{"compound": "LiCaAlH6", "space_group": "P-31c", "method": "DFT (r2SCAN)", "cell volume V [Å³]": 185.9, "number of atoms in the cell": 18, "volume per atom [Å³]": 10.33}
{"compound": "Cd2Zn5STe6", "space_group": "R3m", "method": "DFT (r2SCAN)", "cell volume V (hexagonal axes, Z = 3) [Å³]": 1220, "volume per atom [Å³]": 29.04}
{"compound": "MgZr2In", "space_group": "I4/mmm", "method": "DFT-PBEsol", "cell volume V (Z = 2) [Å³]": 168.9}
{"compound": "AgAuS", "space_group": "Cmcm", "method": "DFT-PBEsol", "cell volume V (12 atoms) [Å³]": 238.7}
{"compound": "AlLiNbRh", "space_group": "F-43m", "method": "rSCAN", "cell volume V (Z = 4) [Å³]": 230.2}
{"compound": "Ba2GaSe", "space_group": "P21/m", "method": "SevenNet-l3i5 (machine-learned potential)", "cell volume V (Z = 2) [Å³]": 308.1}
{"compound": "Li2Na4PSb", "space_group": "Amm2", "method": "optB88-vdW", "cell volume V (16 atoms) [Å³]": 386.2}
{"compound": "AlTa3Te6", "space_group": "Pnma", "method": "r²SCAN+rVV10", "cell volume V (Z = 4) [Å³]": 1063}
{"compound": "Ag2AlGaSe4", "space_group": "I-4", "method": "HSE06+D3", "cell volume V [Å³]": 381.0, "number of formula units Z": 2, "volume per atom [Å³]": 23.81}
{"compound": "YAgSn2Se4", "space_group": "Cmmm", "method": "r²SCAN+rVV10", "cell volume V [Å³]": 405.0, "number of formula units Z": 2}
{"compound": "AsBiIn3Na2Rb", "space_group": "P3m1", "method": "PET-MAD-S 1.6 (machine-learned potential)", "cell volume V (Z = 1) [Å³]": 274.4, "volume per atom [Å³]": 34.30}
{"compound": "Au2Pd3Sn3", "space_group": "R-3m", "method": "DFT-PBEsol", "cell volume V (hexagonal axes) [Å³]": 437.1, "number of formula units Z": 3}